Compound	Method	Remark	Result
glassy GeAsTe (atomic ratio Ge:As:Te = 15:22:63)	r²SCAN+rVV10	a learned potential made the glass	specific heat capacity in the harmonic approximation at 100 K 0.181 J/g·K; specific heat capacity in the harmonic approximation at 150 K 0.205 J/g·K; specific heat capacity in the harmonic approximation at 200 K 0.216 J/g·K; specific heat capacity in the harmonic approximation at 250 K 0.221 J/g·K; specific heat capacity in the harmonic approximation at 300 K 0.224 J/g·K; specific heat capacity in the harmonic approximation at 400 K 0.227 J/g·K
melt-quenched amorphous NiCoP (atomic ratio Ni:Co:P = 69:25:6)	r2SCAN	a learned potential made the glass; some cells are partly ordered	specific heat capacity in the harmonic approximation at 500 K 0.424 J/g·K; specific heat capacity in the harmonic approximation at 600 K 0.428 J/g·K
glassy Al–Hf–Sr–O (31.1 at.% Al, 4.8 at.% Hf, 4 at.% Sr and 60.2 at.% O)	r²SCAN+rVV10	a learned potential made the glass	specific heat capacity in the harmonic approximation at 100 K 0.191 J/g·K; specific heat capacity in the harmonic approximation at 150 K 0.309 J/g·K; specific heat capacity in the harmonic approximation at 200 K 0.411 J/g·K; specific heat capacity in the harmonic approximation at 250 K 0.494 J/g·K; specific heat capacity in the harmonic approximation at 300 K 0.559 J/g·K; specific heat capacity in the harmonic approximation at 400 K 0.648 J/g·K
glassy GeSbS (atomic ratio Ge:Sb:S = 35:25:40)	r²SCAN+rVV10	a learned potential made the glass	specific heat capacity in the harmonic approximation at 500 K 0.353 J/g·K; specific heat capacity in the harmonic approximation at 600 K 0.356 J/g·K
amorphous W60Zr26Ta14	r2SCAN	a learned potential made the glass	specific heat capacity in the harmonic approximation at 100 K 0.114 J/g·K; specific heat capacity in the harmonic approximation at 150 K 0.135 J/g·K; specific heat capacity in the harmonic approximation at 200 K 0.144 J/g·K; specific heat capacity in the harmonic approximation at 250 K 0.148 J/g·K; specific heat capacity in the harmonic approximation at 300 K 0.151 J/g·K; specific heat capacity in the harmonic approximation at 400 K 0.153 J/g·K
glassy GeSiTeSe (atomic ratio Ge:Si:Te:Se = 29:21:42:8)	r²SCAN+rVV10	a learned potential made the glass	specific heat capacity in the harmonic approximation at 500 K 0.279 J/g·K; specific heat capacity in the harmonic approximation at 600 K 0.282 J/g·K
glassy Hf–La–O–N (28 at.% Hf, 9.8 at.% La, 45.4 at.% O and 16.8 at.% N)	r²SCAN+rVV10	a learned potential made the glass	specific heat capacity in the harmonic approximation at 500 K 0.308 J/g·K; specific heat capacity in the harmonic approximation at 600 K 0.317 J/g·K
glassy Si–Hf–La–O (13.2 at.% Si, 12.5 at.% Hf, 9.1 at.% La and 65.2 at.% O)	r²SCAN+rVV10	a learned potential made the glass	specific heat capacity in the harmonic approximation at 100 K 0.155 J/g·K; specific heat capacity in the harmonic approximation at 150 K 0.227 J/g·K; specific heat capacity in the harmonic approximation at 200 K 0.283 J/g·K; specific heat capacity in the harmonic approximation at 250 K 0.327 J/g·K; specific heat capacity in the harmonic approximation at 300 K 0.361 J/g·K; specific heat capacity in the harmonic approximation at 400 K 0.407 J/g·K
glassy GeAsS (atomic ratio Ge:As:S = 21:21:58)	r²SCAN+rVV10	a learned potential made the glass	specific heat capacity in the harmonic approximation at 100 K 0.266 J/g·K; specific heat capacity in the harmonic approximation at 150 K 0.349 J/g·K; specific heat capacity in the harmonic approximation at 200 K 0.399 J/g·K; specific heat capacity in the harmonic approximation at 250 K 0.430 J/g·K; specific heat capacity in the harmonic approximation at 300 K 0.450 J/g·K; specific heat capacity in the harmonic approximation at 400 K 0.471 J/g·K
glassy Zr₃₀Ge₁.₇Te₁.₇O₆₆.₇	r²SCAN+rVV10	a learned potential made the glass	specific heat capacity in the harmonic approximation at 500 K 0.539 J/g·K; specific heat capacity in the harmonic approximation at 600 K 0.557 J/g·K
amorphous Co75B12Mo8Ga5	r2SCAN	a learned potential made the glass; some cells are partly ordered	specific heat capacity in the harmonic approximation at 500 K 0.421 J/g·K; specific heat capacity in the harmonic approximation at 600 K 0.427 J/g·K
glassy Pb–O–Bi–Al–Si (18.3 at.% Pb, 57.5 at.% O, 12.2 at.% Bi, 6.1 at.% Al and 5.9 at.% Si)	r²SCAN+rVV10	a learned potential made the glass	specific heat capacity in the harmonic approximation at 100 K 0.142 J/g·K; specific heat capacity in the harmonic approximation at 150 K 0.185 J/g·K; specific heat capacity in the harmonic approximation at 200 K 0.217 J/g·K; specific heat capacity in the harmonic approximation at 250 K 0.241 J/g·K; specific heat capacity in the harmonic approximation at 300 K 0.259 J/g·K; specific heat capacity in the harmonic approximation at 400 K 0.282 J/g·K
glassy In–Al–Sn–Ga–O (28.7 at.% In, 5.1 at.% Al, 3.1 at.% Sn, 2.4 at.% Ga and 60.6 at.% O)	r²SCAN+rVV10	a learned potential made the glass	specific heat capacity in the harmonic approximation at 500 K 0.453 J/g·K; specific heat capacity in the harmonic approximation at 600 K 0.467 J/g·K
amorphous Ge22Te78	r²SCAN+rVV10	a learned potential made the glass	specific heat capacity in the harmonic approximation at 100 K 0.175 J/g·K; specific heat capacity in the harmonic approximation at 150 K 0.195 J/g·K; specific heat capacity in the harmonic approximation at 200 K 0.203 J/g·K; specific heat capacity in the harmonic approximation at 250 K 0.208 J/g·K; specific heat capacity in the harmonic approximation at 300 K 0.210 J/g·K; specific heat capacity in the harmonic approximation at 400 K 0.213 J/g·K
melt-quenched amorphous NiAuP (atomic ratio Ni:Au:P = 61:22:17)	r2SCAN	a learned potential made the glass; the alloy has partly unmixed	specific heat capacity in the harmonic approximation at 500 K 0.287 J/g·K; specific heat capacity in the harmonic approximation at 600 K 0.289 J/g·K
melt-quenched amorphous CoFeB (atomic ratio Co:Fe:B = 63:19:18)	r2SCAN	a learned potential made the glass	specific heat capacity in the harmonic approximation at 100 K 0.226 J/g·K; specific heat capacity in the harmonic approximation at 150 K 0.320 J/g·K; specific heat capacity in the harmonic approximation at 200 K 0.377 J/g·K; specific heat capacity in the harmonic approximation at 250 K 0.412 J/g·K; specific heat capacity in the harmonic approximation at 300 K 0.435 J/g·K; specific heat capacity in the harmonic approximation at 400 K 0.461 J/g·K
glassy Hf–La–O–N (22.6 at.% Hf, 15 at.% La, 51.8 at.% O and 10.6 at.% N)	r²SCAN+rVV10	a learned potential made the glass	specific heat capacity in the harmonic approximation at 500 K 0.320 J/g·K; specific heat capacity in the harmonic approximation at 600 K 0.329 J/g·K
glassy Si–Ca–Y–O (21.4 at.% Si, 12.2 at.% Ca, 4.6 at.% Y and 61.8 at.% O)	r²SCAN+rVV10	a learned potential made the glass	specific heat capacity in the harmonic approximation at 500 K 0.837 J/g·K; specific heat capacity in the harmonic approximation at 600 K 0.880 J/g·K
glassy Si–O–B–Ba–Na–K (21.79 at.% Si, 59.97 at.% O, 6.78 at.% B, 0.97 at.% Ba, 6.53 at.% Na and 3.96 at.% K)	r²SCAN+rVV10	a learned potential made the glass	specific heat capacity in the harmonic approximation at 100 K 0.326 J/g·K; specific heat capacity in the harmonic approximation at 150 K 0.468 J/g·K; specific heat capacity in the harmonic approximation at 200 K 0.581 J/g·K; specific heat capacity in the harmonic approximation at 250 K 0.675 J/g·K; specific heat capacity in the harmonic approximation at 300 K 0.753 J/g·K; specific heat capacity in the harmonic approximation at 400 K 0.872 J/g·K
glassy WSiN (atomic ratio W:Si:N = 41:17:42)	r2SCAN	a learned potential made the glass	specific heat capacity in the harmonic approximation at 100 K 0.104 J/g·K; specific heat capacity in the harmonic approximation at 150 K 0.145 J/g·K; specific heat capacity in the harmonic approximation at 200 K 0.177 J/g·K; specific heat capacity in the harmonic approximation at 250 K 0.201 J/g·K; specific heat capacity in the harmonic approximation at 300 K 0.219 J/g·K; specific heat capacity in the harmonic approximation at 400 K 0.243 J/g·K
glassy La₂₀.₈Al₁₉.₂O₆₀	r²SCAN+rVV10	a learned potential made the glass	specific heat capacity in the harmonic approximation at 100 K 0.188 J/g·K; specific heat capacity in the harmonic approximation at 150 K 0.275 J/g·K; specific heat capacity in the harmonic approximation at 200 K 0.341 J/g·K; specific heat capacity in the harmonic approximation at 250 K 0.391 J/g·K; specific heat capacity in the harmonic approximation at 300 K 0.428 J/g·K; specific heat capacity in the harmonic approximation at 400 K 0.477 J/g·K
melt-quenched amorphous Ni₃Nb₂	r2SCAN	a learned potential made the glass	specific heat capacity in the harmonic approximation at 500 K 0.336 J/g·K; specific heat capacity in the harmonic approximation at 600 K 0.339 J/g·K
glassy In–Sn–W–O (25.3 at.% In, 6.5 at.% Sn, 4.3 at.% W and 63.9 at.% O)	r²SCAN+rVV10	a learned potential made the glass	specific heat capacity in the harmonic approximation at 100 K 0.159 J/g·K; specific heat capacity in the harmonic approximation at 150 K 0.230 J/g·K; specific heat capacity in the harmonic approximation at 200 K 0.284 J/g·K; specific heat capacity in the harmonic approximation at 250 K 0.323 J/g·K; specific heat capacity in the harmonic approximation at 300 K 0.352 J/g·K; specific heat capacity in the harmonic approximation at 400 K 0.389 J/g·K
glassy Ti–Al–O (27.3 at.% Ti, 7.3 at.% Al and 65.5 at.% O)	r²SCAN+rVV10	a learned potential made the glass	specific heat capacity in the harmonic approximation at 100 K 0.235 J/g·K; specific heat capacity in the harmonic approximation at 150 K 0.392 J/g·K; specific heat capacity in the harmonic approximation at 200 K 0.520 J/g·K; specific heat capacity in the harmonic approximation at 250 K 0.619 J/g·K; specific heat capacity in the harmonic approximation at 300 K 0.694 J/g·K; specific heat capacity in the harmonic approximation at 400 K 0.792 J/g·K
glassy Hf–Ta–O (17.4 at.% Hf, 13.7 at.% Ta and 68.9 at.% O)	r²SCAN+rVV10	a learned potential made the glass	specific heat capacity in the harmonic approximation at 100 K 0.121 J/g·K; specific heat capacity in the harmonic approximation at 150 K 0.177 J/g·K; specific heat capacity in the harmonic approximation at 200 K 0.221 J/g·K; specific heat capacity in the harmonic approximation at 250 K 0.254 J/g·K; specific heat capacity in the harmonic approximation at 300 K 0.279 J/g·K; specific heat capacity in the harmonic approximation at 400 K 0.311 J/g·K
glassy GaGeS (atomic ratio Ga:Ge:S = 16:50:34)	r²SCAN+rVV10	a learned potential made the glass	specific heat capacity in the harmonic approximation at 100 K 0.242 J/g·K; specific heat capacity in the harmonic approximation at 150 K 0.315 J/g·K; specific heat capacity in the harmonic approximation at 200 K 0.355 J/g·K; specific heat capacity in the harmonic approximation at 250 K 0.378 J/g·K; specific heat capacity in the harmonic approximation at 300 K 0.392 J/g·K; specific heat capacity in the harmonic approximation at 400 K 0.406 J/g·K
glassy GeSiTeSe (atomic ratio Ge:Si:Te:Se = 28:17:29:26)	r²SCAN+rVV10	a learned potential made the glass	specific heat capacity in the harmonic approximation at 100 K 0.202 J/g·K; specific heat capacity in the harmonic approximation at 150 K 0.240 J/g·K; specific heat capacity in the harmonic approximation at 200 K 0.261 J/g·K; specific heat capacity in the harmonic approximation at 250 K 0.273 J/g·K; specific heat capacity in the harmonic approximation at 300 K 0.281 J/g·K; specific heat capacity in the harmonic approximation at 400 K 0.290 J/g·K
glassy InGeTe (atomic ratio In:Ge:Te = 15:27:58)	r²SCAN+rVV10	a learned potential made the glass	specific heat capacity in the harmonic approximation at 100 K 0.181 J/g·K; specific heat capacity in the harmonic approximation at 150 K 0.202 J/g·K; specific heat capacity in the harmonic approximation at 200 K 0.212 J/g·K; specific heat capacity in the harmonic approximation at 250 K 0.216 J/g·K; specific heat capacity in the harmonic approximation at 300 K 0.219 J/g·K; specific heat capacity in the harmonic approximation at 400 K 0.221 J/g·K
glassy InAsTeSe (atomic ratio In:As:Te:Se = 14:5:9:72)	r²SCAN+rVV10	a learned potential made the glass	specific heat capacity in the harmonic approximation at 100 K 0.212 J/g·K; specific heat capacity in the harmonic approximation at 150 K 0.245 J/g·K; specific heat capacity in the harmonic approximation at 200 K 0.260 J/g·K; specific heat capacity in the harmonic approximation at 250 K 0.268 J/g·K; specific heat capacity in the harmonic approximation at 300 K 0.272 J/g·K; specific heat capacity in the harmonic approximation at 400 K 0.277 J/g·K
amorphous Si60Al40 oxynitride with 32% N	r²SCAN+rVV10	a learned potential made the glass	specific heat capacity in the harmonic approximation at 500 K 0.982 J/g·K; specific heat capacity in the harmonic approximation at 600 K 1.05 J/g·K
amorphous Si66Ba18Al16 oxynitride with 59% N	r²SCAN+rVV10	a learned potential made the glass	specific heat capacity in the harmonic approximation at 500 K 0.699 J/g·K; specific heat capacity in the harmonic approximation at 600 K 0.742 J/g·K
glassy C:H (88 at.% C and 12 at.% H, ρ = 3.036 g/cm³)	r²SCAN+rVV10	a learned potential made the glass; the glass is under strong stress	specific heat capacity in the harmonic approximation at 100 K 0.0460 J/g·K; specific heat capacity in the harmonic approximation at 150 K 0.144 J/g·K; specific heat capacity in the harmonic approximation at 200 K 0.287 J/g·K; specific heat capacity in the harmonic approximation at 250 K 0.457 J/g·K; specific heat capacity in the harmonic approximation at 300 K 0.635 J/g·K; specific heat capacity in the harmonic approximation at 400 K 0.972 J/g·K